compound & space group & functional & energy above hull [meV/atom] & density [g/cm³] \\
\hline
NaCoRhF6 & P312 & r2SCAN+U & 5 & 4.26 \\